| crystal | space group | theory | result |
|---|---|---|---|
| KReCl$_{6}$ | Fm$\bar{3}$m, #225 | DFT-PBEsol | volume of the unit cell (32 atoms) 1254 Å³ |
| ordered BaZr$_{0.5}$Ti$_{0.5}$O$_{3}$ | P4mm, #99 | DFT-r2SCAN | conventional cell volume 139.6 Å³; number of atoms in the cell 10 |
| MgTl$_{2}$SiSe$_{4}$ | I$\bar{4}$2m, #121 | DFT (LDA) | unit cell volume 392.1 Å³; number of formula units Z 2 |
| NaCuHgGeSSe$_{3}$ | P1, #1 | PBEsol0 | volume of the conventional unit cell (Z = 1) 192.5 Å³ |
| CsAg$_{2}$Br$_{3}$ | Immm, #71 | SevenNet-0+D3(BJ) (machine-learned potential) | cell volume V 378.9 Å³; number of atoms in the cell 12; volume per atom 31.57 Å³ |
| BaGa4Si3 | P4/mmm | DFT-r2SCAN | conventional cell volume (8 atoms) 163.2 Å³ |
| CCPSe (CuCrP$_{2}$Se$_{6}$) | C2/c, #15 | r2SCAN+rVV10 | unit-cell volume 887.2 Å³; number of formula units Z 4 |
| CaAs$_{2}$Se$_{4}$ | Pc, #7 | DFT-r2SCAN | unit cell volume (Z = 6) 1152 Å³; volume per atom 27.42 Å³ |
| alpha-germanium(II) selenide | Pnma, #62 | r2SCAN+rVV10 | volume of the conventional unit cell 187.6 Å³; number of atoms in the cell 8; volume per atom 23.45 Å³ |
| MgCd$_{3}$SeTe$_{3}$ | R3m, #160 | DFT-r2SCAN | unit cell volume (hexagonal axes) 792.5 Å³; number of formula units Z 3 |
| YAuOTe | Cmme, #67 | DFT-r2SCAN | unit cell volume 335.4 Å³; number of atoms in the cell 16 |
| BaFe$_{2}$PSb | I4mm, #107 | DFT-PBEsol | unit cell volume 199.5 Å³; number of formula units Z 2 |
| Ti$_{3}$S | R$\bar{3}$c, #167 | DFT-r2SCAN | unit cell volume (hexagonal axes) 408.9 Å³; number of atoms in the cell 24 |
| Au$_{2}$TiSe$_{3}$ | Imm2, #44 | DFT-PBEsol | cell volume (12 atoms) 280.2 Å³ |
| In$_{2}$Al | I4/mcm, #140 | DFT-HSE06 | conventional cell volume (Z = 4) 285.0 Å³ |
| FePt$_{2}$Cu$_{3}$ | Fddd, #70 | DFT-r2SCAN | volume of the conventional unit cell (Z = 8) 625.9 Å³ |